First-principles data

When CoPd3Ni4 (space group P4/mmm) is calculated with r²SCAN, the magnetic moment per atom is 0.76 Bohr magnetons per atom. We ran r²SCAN on Ca3Ce2HfN6 (space group C2/m) and found that its CBM effective mass is 8.40 m0. When Ag2ScNpO6 (space group P21/c) is calculated with r²SCAN, the volume per atom is 12.9 Å³/atom. We ran r²SCAN on FeZnGa (space group P-3m1) and found that its density ρ is 7.86 g/cm³, its decomposition energy (negative if stable) is 133 meV per atom, its cohesive energy (E_coh) is 2.94 eV per atom and its density of states at the Fermi level is 0.34 per eV per atom. We ran r2SCAN+rVV10 on amorphous ITZO (In:Sn:Zn = 34:34:32) (remark: a learned potential made the glass) and found that its harmonic phonon specific heat at 100 K is 0.176 J g⁻¹ K⁻¹, its harmonic phonon specific heat at 150 K is 0.255 J g⁻¹ K⁻¹, its harmonic phonon specific heat at 200 K is 0.317 J g⁻¹ K⁻¹, its harmonic phonon specific heat at 250 K is 0.361 J g⁻¹ K⁻¹, its harmonic phonon specific heat at 300 K is 0.393 J g⁻¹ K⁻¹ and its harmonic phonon specific heat at 400 K is 0.433 J g⁻¹ K⁻¹. When monolayer MoO3 stacked on monolayer BiTeI is calculated with r2SCAN+rVV10 (remark: unreliable, as it has next to no gap), the interlayer binding energy per unit area is 8.32 meV/Å², the interlayer distance is 3.17 Å and the dipole-induced potential step at the interface is 0.773 eV. When LaIr2Ga2 (space group P4/nmm) is calculated with r²SCAN, the interband ε2 averaged over 800–2500 nm is 30. We ran r²SCAN on Ca3Mg2Al4Si4As2 (space group C2/m) and found that its magnetic moment per atom is 0.00 Bohr magnetons per atom. We ran HSE on CaInUCl6 (space group P-31c) and found that its max abs(m) in U atomic spheres is 2.72 μB. We ran HSE on LaPdGa2Si (space group I4mm) and found that its computed energy gap is 0.00 eV. When YCu3(OH)6Cl3 (space group P-3m1) is calculated with r2SCAN+U, the Weiss constant θ is -39 K. We ran r²SCAN on MgHg3S3Te (space group Pmn21) (at the lattice parameters of CdHg3S3Te) and found that its minimum optical phonon frequency ω_min at the Γ point (imaginary modes negative) is 19.59 cm-1.